DFT results

Mg-site Li in Mg6SeS5 (space group C2/m) (most favourable growth environment for this defect, position 4i, (x, y, z) = (0.26, 0, 0.75)) was studied in r²SCAN with HSE06 band edges (remark: further charges may be stable), where its formation energy (charge +1, Fermi level at VBM) equals 1.44 eV, its formation energy (charge 0, Fermi level at VBM) equals 1.06 eV and its formation energy (charge -1, Fermi level at VBM) equals 1.57 eV. Within isotropic Eliashberg theory in r²SCAN, antiperovskite Sc3InN (space group Pm-3m) is found to have a superconducting transition temperature from isotropic Eliashberg theory of 0.0 K. Within MACE-MPA-0 (machine-learned potential), the (100) surface plane of palladium selenide (Pd5Se) (space group C2/m) (3.8-Å-thick slab) is found to have a surface energy γ of 1.3 J/m2. Within r2SCAN meta-GGA, Cu2CdSiSe2S2 (space group C2) is found to have an E_f of -0.6 eV atom⁻¹. Cu4TiTeS3 (space group Cm) was studied in HSE06 hybrid DFT, where its D_calc equals 5.039 g/cc, its average nearest-neighbor distance ⟨dNN⟩ equals 2.336 Å, its length of lattice vector a equals 8.007 Å, its b equals 7.827 Å, its cell length c equals 6.744 Å and its β (conventional cell) equals 124.9 °. Within r2SCAN meta-GGA, NaPuAsO (space group P4/nmm) is found to have a calculated energy band gap of 0.0 eV. Within r²SCAN with HSE06's shift, glassy Ta0.52La0.48O2.02 (remark: a learned potential made the glass) is found to have a calculated Tauc gap of 5.083 eV and a refractive index at 633 nm of 2.081. Within r2SCAN meta-GGA, gamma-brass Au5Zn8 is found to have a Bader volume averaged over Au sites of 20.0 Å³ and a Bader volume averaged over Zn sites of 12.7 Å³. V6O11F (space group C2) was studied in HSE06 hybrid DFT, where its largest magnitude of the magnetisation integrated over one V-centred atomic sphere equals 1.30 Bohr magnetons. UPd5Ag2 (space group I4/mmm) was studied in r2SCAN meta-GGA, where its maximum local moment m_max equals 1.84 Bohr magnetons, its saturation magnetisation μ_0M_s equals 0.00 T, its abs(P(EF)) equals 0.00 % and its energy change from FM to the most stable non-FM ordering equals -5 meV per magnetic atom. Within r2SCAN meta-GGA, calcium rhodium tin silicide (Ca2Rh5SnSi2) (space group P4/mbm) is found to have an occupation n_3p per Si atom of 2.8 and a centre of gravity of the occupied Si 3p states with respect to the Fermi energy of -4.26 eV. SrS (100) [Fm-3m] on top of MgO (100) [Fm-3m] was studied in r²SCAN+rVV10 with HSE06 band edges, where its barrier height for holes going from SrS to MgO equals 0.892 eV and its barrier height for electrons going from MgO to SrS equals -2.38 eV.